First-principles data

compound  symmetry  functional  result  measured
orthorhombic K₂CuBr₂Cl₂  Fmmm  r²SCAN+rVV10  hole mass (along b) 0.97 m_e; hole mass (along c) 2.8 m_e  -
C12H17N3O3  P-1  r²SCAN+rVV10  hole mass (at 11° from a) 12 m_e; hole mass (at 9° from b) 39 m_e  -
monoclinic SrAlSiN₃  P2₁  DFT (r2SCAN)  hole mass (at 4° from [10−1]) 0.48 m_e; hole mass (at 4° from [101]) 1.5 m_e; hole mass (along b) 3.3 m_e  -
monoclinic K₂PbTh₂Te₆  C2/m  r²SCAN+rVV10  hole mass (along b) 0.89 m_e; hole mass (at 11° from a) 1.1 m_e; hole mass (at 11° from the normal to the ab plane) 3.6 m_e  -
monoclinic Na₃Nd₂PmTe₆  C2/m  r²SCAN+rVV10  hole mass (along b) 0.50 m_e; hole mass (along a) 0.51 m_e; hole mass (normal to the ab plane) 1.3 m_e  -
H3SI  R3m  r²SCAN+rVV10  hole mass (in the ab plane) 1.2 m_e; hole mass (along c) 1.6 m_e  -
monoclinic CsLi₂(OH)₃  P2₁/m  DFT (r2SCAN)  hole mass (at 29° from a) 4.7 m_e; hole mass (at 29° from the normal to the ab plane) 5.9 m_e; hole mass (along b) 15 m_e  -
InCrCl2F  P4/mmm  r²SCAN+U  hole mass (in the ab plane) 0.45 m_e  -
tetragonal Tl₂CdI₂Cl₂  I4/mmm  r²SCAN+rVV10  hole mass (in the ab plane) 0.97 m_e; hole mass (along c) 12 m_e  -
orthorhombic YAlGeO₅  Pbam  DFT (r2SCAN)  hole mass (along b) 3.6 m_e; hole mass (along a) 6.3 m_e; hole mass (along c) 18 m_e  -
trigonal CsLiTiBr₆  P312  r²SCAN+rVV10  hole mass (in the ab plane) 3.5 m_e  -
orthorhombic Na₇NbP₄  Pmn2₁  DFT (r2SCAN)  hole mass (along a) 0.69 m_e; hole mass (along b) 2.4 m_e; hole mass (along c) 4.0 m_e  -
triclinic C₃₀H₃₆Cl₄Mn₂N₆  P1̄  r²SCAN+rVV10  hole mass (at 8° from a) 18 m_e  -
triclinic HgV₂(P₂O₇)₂  P1̄  r²SCAN+U  hole mass (at 4° from a) 9.3 m_e  -
monoclinic CsC₄O₃SF₉  P2₁  r²SCAN+rVV10  hole mass (along a) 3.6 m_e; hole mass (along b) 10 m_e  -
tetragonal Sr₂Pb₂DyCu₃O₈  P4/mmm  DFT (r2SCAN)  hole mass (in the ab plane) 0.38 m_e  -
monoclinic MgNb₂Co₃Bi₃  Cc  DFT (r2SCAN)  hole mass (at 7° from c) 1.6 m_e; hole mass (along b) 8.2 m_e; hole mass (at 7° from the normal to the bc plane) 10 m_e  -
monoclinic Ca₄PS₂Br  P2/m  DFT (r2SCAN)  hole mass (along b) 0.27 m_e; hole mass (at 7° from [101]) 2.1 m_e; hole mass (at 7° from [10−1]) 3.7 m_e  -
trigonal KAu₃SeS  P3m1  r²SCAN+rVV10  hole mass (in the ab plane) 0.36 m_e; hole mass (along c) 0.93 m_e  -
monoclinic AgHgBr₂Cl  P2₁/m  r²SCAN+rVV10  hole mass (along b) 0.53 m_e; hole mass (along a) 1.6 m_e  -
PbTe  I4/mmm  r²SCAN+rVV10  hole mass (in the ab plane) 1.3 m_e; hole mass (along c) 0.16 m_e  PbTe (halite, Fm-3m): hole mass 0.14 m_e (density-of-states)
trigonal BiSnSbO₆  P312  DFT (r2SCAN)  hole mass (in the ab plane) 0.79 m_e; hole mass (along c) 0.56 m_e  -
C30H38N4O6S2  P-1  r²SCAN+rVV10  hole mass (at 2° from a) 11 m_e  -
triclinic GdRuO₄  P1̄  DFT (r2SCAN)  hole mass (at 36° from the normal to the ac plane) 1.9 m_e; hole mass (at 26° from c) 2.8 m_e; hole mass (at 41° from the normal to the bc plane) 4.7 m_e  -
monoclinic NaCdZr₂F₁₁  C2/m  DFT (r2SCAN)  hole mass (along b) 1.0 m_e; hole mass (along c) 31 m_e  -
BaHo2NiO5  Immm  r²SCAN+U  hole mass (along a) 0.69 m_e; hole mass (along c) 2.9 m_e; hole mass (along b) 8.3 m_e  -
orthorhombic RbK₂NaCl₄  Cmcm  r²SCAN+rVV10  hole mass (along c) 7.0 m_e; hole mass (along a) 19 m_e  -
orthorhombic perovskite KCaF₃  -  DFT (r2SCAN)  hole mass (along b) 17 m_e; hole mass (along c) 17 m_e; hole mass (along a) 18 m_e  -
Rb2Sr(TeO3)2  R-3m  DFT (r2SCAN)  hole mass (in the ab plane) 9.5 m_e; hole mass (along c) 3.9 m_e  -
orthorhombic KCuZnF₆  Imma  DFT (r2SCAN)  hole mass (along a) 1.1 m_e; hole mass (along c) 4.1 m_e; hole mass (along b) 8.5 m_e  -
PrTmS3  P21/m  DFT (r2SCAN)  hole mass (at 15° from the normal to the bc plane) 0.43 m_e; hole mass (along b) 1.3 m_e; hole mass (at 15° from c) 1.6 m_e  -
orthorhombic Ga₂AmSe₄  Cccm  r²SCAN+rVV10  hole mass (along b) 36 m_e; hole mass (along a) 38 m_e; hole mass (along c) 42 m_e  -